[r2SCAN] CeBiOSe2 (P4/nmm): electronic DOS at the Fermi energy = 0.71 per eV per atom
[r2SCAN+rVV10] C20H14O2S2 (C2/c): m_h* (∥ b) = 12 m0, hole mass m_h at 23 degrees from [101] = 13 m0, hole mass m_h at 19 degrees from [10−1] = 19 m0